Computed values

* GeSi<sub>3</sub> (No. 31): LDA cell volume V (8 atoms) 162.6 Å³, volume per atom 20.33 Å³
* CdMnTe<sub>2</sub> (No. 164): r²SCAN cell volume V 106.8 Å³, number of formula units Z 1
* CoMgTe<sub>2</sub> (No. 115): PBEsol (remark: not the ground state) cell volume V (4 atoms) 109.6 Å³
* rutile nickel fluoride: PET-OMat-S (machine-learned potential) cell volume V (Z = 2) 69.03 Å³
* Zn3In2N4 (P42/nmc): r²SCAN cell volume V 967.0 Å³, number of formula units Z 8
* Cu<sub>37</sub>Ga<sub>9</sub>Si<sub>6</sub> (No. 143): r²SCAN cell volume V (52 atoms) 642.2 Å³, volume per atom 12.35 Å³
* PbSe<sub>6</sub>SrZr<sub>2</sub> (No. 31): SevenNet-l3i5 (machine-learned potential) cell volume V (20 atoms) 533.4 Å³
* Br<sub>6</sub>Cs<sub>2</sub>SbTl (No. 14): r2SCAN+rVV10 cell volume V (20 atoms) 780.8 Å³
* Mg4Co (Ibam): PBEsol cell volume V (20 atoms) 385.8 Å³
* Sb<sub>2</sub>Sc<sub>3</sub>Te (No. 139): r²SCAN cell volume V 305.3 Å³, number of formula units Z 2, volume per atom 25.44 Å³
* AgCr<sub>3</sub>S<sub>8</sub> (No. 12): PBEsol cell volume V 472.7 Å³, number of atoms in the cell 24
* AcNiSn (No. 62): r²SCAN cell volume V (Z = 4) 291.7 Å³
* LiNO2·H2O (P21/c): r2SCAN+rVV10 cell volume V 273.6 Å³, number of atoms in the cell 28, volume per atom 9.770 Å³
* Ba<sub>2</sub>CoO<sub>6</sub>Pa (No. 225): r2SCAN+U cell volume V 560.4 Å³, number of atoms in the cell 40
* AlBN<sub>2</sub> (No. 115): PBEsol cell volume V (Z = 1) 32.26 Å³
* Ti2O2F (I4/mmm): r²SCAN cell volume V 103.6 Å³, number of formula units Z 2
* BiLi<sub>3</sub>O<sub>6</sub>Zn<sub>2</sub> (No. 12): HSE06 cell volume V (24 atoms) 241.0 Å³
* Hg<sub>2</sub>MgS<sub>3</sub> (No. 44): PBEsol (remark: doubtful: it relaxed to a cell whose proportions differ from the given one's by over 8%) cell volume V (Z = 2) 292.0 Å³, volume per atom 24.33 Å³
* FeMn<sub>5</sub>N<sub>2</sub> (No. 65): r²SCAN cell volume V (Z = 2) 187.7 Å³
* Nb2In4C5 (R-3m): r²SCAN cell volume V (hexagonal axes, 33 atoms) 483.1 Å³
* TiCu3Al2 (P63/mmc): SevenNet-0 (machine-learned potential) cell volume V (12 atoms) 164.6 Å³, volume per atom 13.72 Å³
* Lu<sub>2</sub>S<sub>2</sub>Te (No. 71): PET-OMat-S (machine-learned potential) cell volume V 284.4 Å³, number of formula units Z 2, volume per atom 28.44 Å³
* SrCaO2 (P4/mmm): r2SCAN+SOC cell volume V 62.67 Å³, number of formula units Z 1
* C<sub>2</sub>MoV (No. 166): PET-OMAD-S (machine-learned potential) cell volume V (hexagonal axes) 113.6 Å³, number of atoms in the cell 12